DFT results

formula; symmetry; case; method; remark; result
RbInZrBr6; P-31c; -; r2SCAN+rVV10; -; "number of 4p electrons per rubidium atom in filled states 6.0; DOS-weighted average of E − E_VBM over occupied Rb 4p states -10.11 eV; number of 5s electrons per indium atom in filled states 1.9; DOS-weighted average of E − E_VBM over occupied In 5s states -2.04 eV; number of 5p electrons per indium atom in filled states 0.8; number of 4d electrons per zirconium atom in filled states 2.5"
V2WO8; Cm; -; HSE06; -; "computed minimum vertical gap between the valence and conduction bands 3.00 eV; bandgap calculated with spin–orbit coupling (SOC) 2.67 eV; computed E_g^dir (with SOC) 3.00 eV"
HfCoAl4; Pmma; -; r2SCAN; -; net magnetization 0.09 μB/atom
MgNiO2; R-3m; temp. 600 K; r2SCAN+U; -; "median mean free path of heat carriers 14 nm; median group velocity of heat-carrying phonons 4.4 km s⁻¹; median τ of heat-carrying phonons 2.9 ps"
AlB2N2P; I-4m2; -; PBEsol; doubtful; "average ε_∞ 7.411; average lattice thermal conductivity at 300 K 68.42 W m⁻¹ K⁻¹; lattice thermal conductivity perpendicular to the c axis at 300 K 76.17 W m⁻¹ K⁻¹; κ_L along the c axis at 300 K 52.92 W m⁻¹ K⁻¹; κ_l,avg (300 K, no isotope scattering) 70.34 W m⁻¹ K⁻¹; polarization-averaged long-wavelength refractive index 2.722"
CdTcO4Cl; C2/m; -; HSE06; -; computed bandgap energy 3.52 eV
BiGa(SeO3)3; P212121; -; r2SCAN; -; average volume per atom 14.8 A^3/atom
Ba2Mn5Ge4; C2/m; -; r2SCAN; -; net magnetization 0.32 μB/atom
C3H9ClSi; P21/m; -; HSE06+BSE; -; "E_b^exc of the direct-exciton ground state 1.604 eV; energy of the first bright exciton 5.644 eV; real part of the complex refractive index at 589 nm with excitonic effects 1.696"
In3AlSe6; Cm; -; r2SCAN+D4; -; hole effective mass m_h* harmonically averaged over directions 0.813 m0
diyttrium tritelluride; R-3m; F_{Te}, 6c site (0, 0, 0.22), most favorable growth conditions for this defect; r2SCAN+rVV10 with HSE06 band edges; further charges may be stable; formation energy ΔE_f with the Fermi level at the center of the bandgap 1.21 eV
Ni9PdAl2; P4/mmm; -; r2SCAN + SOC; -; μ₀M_spin 0.38 T
SiBON glass (25.3 at.% Si, 10.8 at.% B, 58.2 at.% O and 5.8 at.% N); -; -; r2SCAN+rVV10; a learned potential made the glass; "density 2.175 g/cm^3; E-modulus 60.149 GPa; mean cation coordination number 3.689; average nearest-neighbor bond length 1.571 angstrom; formation energy E_f -2.633 eV/atom"
V3W2; I4/mmm; -; PBEsol; -; lowest Γ-point phonon frequency excluding acoustic modes (imaginary reported as negative) 88.56 1/cm
Ag3Al7; P-1; -; r2SCAN; -; "⟨q_Bader⟩(Ag) -0.79 e; ⟨q_Bader⟩(Al) 0.34 e"
BaHfN2; P4/nmm; -; r2SCAN; -; "electron DOS effective mass 1.0 m0; electron effective density of states (Nc) at 300 K 2.5e+19 per cm³; CB1–CB2 separation 0.10 eV; hole effective mass 0.84 m0; density of states effective mass of holes 3.0 m0; N_V (300 K) 1.3e+20 per cm³"